r²SCAN predicts that Zr6FeCo5 (Cmmm) has a volume of 16 Å³ per atom.
r2SCAN+U predicts that KCrV2O7 (P2/c) (at 600 K) has a median speed (heat carriers along the best direction) of 2.6 km/s and a median lifetime (heat carriers along the best direction) of 1.9 ps.
r2SCAN, against HSE06's band edges gives substitutional Na on the Sr site (NaSr) in tetragonal Sr3Ga2O6 (I4/mmm, #139) a defect's deepest level, from the nearer band edge of 0.59 eV and a defect's acceptor level, above the valence-band top of 0.59 eV.
PBEsol predicts that substitutional Cd on the Ag site (CdAg) in orthorhombic AgSn5 (Fmmm, #69) (substituted fraction x = 1/4) has a substitution energy of 0.3 eV.